First-principles data

crystal & space group & theory & ΔE_hull [meV atom⁻¹] & crystal binding energy relative to isolated atoms [eV atom⁻¹] & D(EF) [per eV per atom] & bare electronic specific heat coefficient γ [mJ/(mol K²)] & volumetric mass density [g/cc] \\
\hline
Al4ZnAg & C2/m & r2SCAN & 26 & 3.11 & 0.33 & 4.62 & 4.89 \\